Calculations on rhombohedral Sn2Pd3S2 (R-3m, rhombohedral) with r2SCAN yield a unit cell volume (hexagonal axes) of 408.4 Å³, a number of formula units Z of 3 and a volume per atom of 19.45 Å³.
Calculations on antiperovskite AlLa3C with PBEsol yield a unit-cell volume (Z = 1) of 135.2 Å³.